Calculated properties

At the DFT (r2SCAN) level, La<sub>2</sub>RhAg [No. 166] shows a mean Bader charge (La) of 1.35 e, a mean Bader charge (Rh) of -1.69 e and a mean Bader charge (Ag) of -1.01 e.
At the DFT (r2SCAN) level, Y<sub>2</sub>Ni<sub>2</sub>Ga<sub>7</sub>Ge [No. 107] shows a mean Bader basin volume (Y) of 15.4 Å³, a mean Bader basin volume (Ni) of 15.1 Å³, a mean Bader basin volume (Ga) of 17.6 Å³ and a mean Bader basin volume (Ge) of 23.1 Å³.